Computed values

Compound & Space group & Method & Result \\
\hline
AgSnGaF6 & P312 & AM05 & cell volume 136.8 Å³; number of formula units Z 1 \\
Cu2MgSiTe4 & I-42m & DFT-r2SCAN & unit-cell volume 444.5 Å³; number of atoms in the cell 16; volume per atom 27.78 Å³ \\
Rb$_2$RuBr$_6$ & Fm$\bar{3}$m, #225 & OFR2 & unit cell volume (Z = 4) 1085 Å³ \\
Hf$_4$InSnN$_2$ & P$\bar{6}$m2, #187 & DFT (LDA) & volume of the conventional unit cell (Z = 1) 127.5 Å³ \\